{"formula": "rhombohedral Sc4MgRh2Pd", "sg": "R-3m, #166", "xc": "r²SCAN", "principal EFG component Vzz at the Mg site [×10²¹ V/m²]": -0.35, "EFG asymmetry parameter η at the Mg site": 0.00, "modulus of the magnesium nuclear quadrupole coupling e²Qq/h [MHz]": 1.67, "highest Mg NQR frequency [MHz]": 0.500, "principal EFG component Vzz at the Rh site [×10²¹ V/m²]": -0.46, "EFG asymmetry parameter η at the Rh site": 0.00}
{"formula": "hexagonal Sc3IrCu2Al3", "sg": "P-62m, #189", "case": "193Ir Mössbauer spectrum", "xc": "r²SCAN", "Ir isomer shift relative to Ir metal [mm/s]": 1.37}
{"formula": "Zn2SeS", "sg": "P-4m2", "case": "electrons", "xc": "r2SCAN+SOC", "maximum S²σ/τ at 300 K [×10¹⁰ W/(m K² s)]": 1.6, "maximum S²σ/τ at 600 K [×10¹⁰ W/(m K² s)]": 4.4, "maximum S²σ/τ at 900 K [×10¹⁰ W/(m K² s)]": 7.9}
{"formula": "monoclinic AgTcF5", "sg": "C2/c, #15", "xc": "r²SCAN", "electron effective mass [m_0]": 1.50}
{"formula": "orthorhombic Sc5Mn2C7", "sg": "Cmmm, #65", "xc": "r²SCAN", "max. atomic-sphere spin moment ms [μB]": 2.00}
{"formula": "tetragonal Ti2NiPt", "sg": "P4/mmm, #123", "xc": "r²SCAN", "logarithmic volume derivative of the magnetic moment": 1.02, "bulk modulus [GPa]": 185}
{"formula": "Fe9Ti7O24", "sg": "P1", "xc": "r2SCAN+U shifted to the HSE06 gap", "calculated absorption onset relative to the band gap [eV]": 0.09, "photon energy at which the direct absorption coefficient reaches 10 μm⁻¹ [eV]": 1.81, "α at 589 nm (direct transitions only) [per μm]": 1.9, "maximum theoretical PV efficiency for a 0.5-micrometer-thick absorber (direct absorption only) [%]": 27.2}
{"formula": "tetragonal Cs2AgCl7", "sg": "I4/mmm, #139", "xc": "r2SCAN+rVV10", "E_hull [meV per atom]": 12, "E_coh per atom [eV atom⁻¹]": 2.64, "crystallographic density Dx [g/cm3]": 3.46}
{"formula": "cubic MnZr6Cl15", "sg": "Im-3m, #229", "xc": "r2SCAN+rVV10", "atomic volume [Å^3/atom]": 24.1}
{"formula": "trigonal titanium monofluoride (TiF)", "sg": "P3m1, #156", "xc": "r2SCAN+U+rVV10", "enthalpy of formation [eV atom⁻¹]": -2.22}
{"formula": "orthorhombic Nb2V10Au3Hg", "sg": "Pmmm, #47", "case": "(212)-oriented surface", "xc": "GGA-PBEsol", "vacuum work function [eV]": 4.27}
{"formula": "Ca7PoBr12", "sg": "R-3", "xc": "r2SCAN+rVV10", "principal EFG component Vzz at the Po site [×10²¹ V/m²]": 0.20, "EFG asymmetry parameter η at the Po site": 0.00}
{"formula": "tetragonal BiNiO2F", "sg": "P4mm, #99", "xc": "a test of r2SCAN+rVV10's magnetic order (no splitting calculated)", "remark": "not an altermagnet", "mean AM spin splitting at the HSE06 level [eV]": 0.000}
{"formula": "tetragonal Sr2RhAg", "sg": "P4/mmm, #123", "xc": "r²SCAN", "optical absorption per unit volume of a small spherical particle in water between 400 and 700 nm [μm²/μm³]": 33, "optical absorption per unit volume of a small spherical particle in water between 700 and 1350 nm [μm²/μm³]": 5.6}
{"formula": "orthorhombic Ti3Cu2ZnGa6", "sg": "Cmmm, #65", "xc": "r2SCAN+rVV10", "net magnetization [μ_B/atom]": 0.00}
{"formula": "trigonal YHfSbO6", "sg": "P-31c, #163", "case": "for T = 600 K", "xc": "r²SCAN", "a-axis lattice thermal conductivity of a single 100 nm grain [W m⁻¹ K⁻¹]": 3.3, "lattice thermal conductivity along the b axis within a single 100 nm grain [W m⁻¹ K⁻¹]": 3.3, "c-axis lattice thermal conductivity of a single 100 nm grain [W m⁻¹ K⁻¹]": 2.6}